Calculated properties

Crystal  Space group  Case  Functional  Remark  Result  expt.
HgPb$_{3}$Se$_{2}$Te$_{2}$  Cmmm, orthorhombic  -2.4% (010) biaxial strain  DFT (r2SCAN)  doubtful  energy relative to the unstrained cell 16.63 meV/atom  -
ordered Hf$_{0.5}$Zr$_{0.5}$Rh  Amm2, orthorhombic  -  DFT (r2SCAN)  -  electrons per atom (filled shells, Hf 5d) 2.8; band centre from the Fermi level (filled shells, Hf 5d) -2.67 eV; electrons per atom (filled shells, Zr 4d) 2.9; band centre from the Fermi level (filled shells, Zr 4d) -2.64 eV; electrons per atom (filled shells, Rh 4d) 8.3; band centre from the Fermi level (filled shells, Rh 4d) -3.00 eV  -
ye'elimite (Ca4Al6O12(SO4))  I-43m  -  DFT (r2SCAN)  has imaginary modes  electronic permittivity 2.56; refractive index 1.60; birefringence 0.000; reflectance below the gap 0.053; electronic polarisability 30.6 Å³ per formula unit; highest polar longitudinal frequency 1162 cm-1  Ca4Al6O12(SO4) (cubic): refractive index 1.568
Zr$_{4}$FeNi  I422, tetragonal  -  WC  doubtful: it includes the strain energy of another functional's geometry  energy of mixing from Zr2Ni and Zr2Fe in the I4/mcm structure 16.62 meV/atom  -
ScRu$_{6}$Ga$_{5}$  Immm, orthorhombic  -  DFT (r2SCAN)  -  resistivity times mean free path along worst axis 13.8 ×10⁻¹⁶ Ω m²; spin polarisation of current -3 %  -
NiGeTaO$_{6}$  P4$_{2}$nm, tetragonal  -  r2SCAN+U and HSE06  -  static dielectric constant 18.1  -
Tl$_{2}$PbI$_{4}$  C2/m, monoclinic  -  r2SCAN + SOC  -  valence spin splitting 0.00 meV; valence spin splitting coefficient α 0.00 eV Å; conduction spin splitting 0.00 meV; conduction spin splitting coefficient α 0.00 eV Å  -
Ti$_{6}$PtAl  Pm$\bar{3}$, cubic  -  PET-MAD-S 1.6 (machine-learned potential)  without LO-TO splitting  highest zone-center phonon frequency 294 cm⁻¹  -
TiNb$_{2}$V$_{2}$B$_{6}$  Cmmm, orthorhombic  -  DFT (r2SCAN)  -  states at the Fermi level 0.22 per eV per atom  -
LiFeV(PO4)2(OH)2  P1  -  r2SCAN+U  -  volume 10.3 Å³ per atom  -
Y$_{6}$RhP$_{2}$Se$_{3}$  C2/m, monoclinic  -  DFT (r2SCAN)  -  mean interband ε2 from 800 to 2500 nm 16  -
Sr$_{16}$Cu$_{8}$O$_{23}$  P$\bar{1}$, triclinic  -  r2SCAN+U  -  largest spin moment within a sphere 0.54 μB  -
Pt$_{2}$Te$_{3}$  R$\bar{3}$m, rhombohedral  neutral $\mathrm{v_{Te}}$ center, Wyckoff position 6c at (0, 0, 0.36), Te-rich limit  r2SCAN+rVV10  -  formation energy 2.05 eV  -
CoPd5As  P4/mmm  -  r2SCAN + SOC  -  orbital moments (spins along c, Co) 0.091 μB; orbital moments (spins along a, Co) 0.076 μB  -
In$_{7}$WSe$_{20}$  P1, triclinic  -  r2SCAN+rVV10  -  bulk modulus 18 GPa  -
Fe$_{2}$In$_{2}$O$_{7}$  Fd$\bar{3}$m, cubic  -  r2SCAN+U  -  electrons per atom (filled shells, O 2p) 4.9; band centre from the Fermi level (filled shells, O 2p) -3.41 eV  -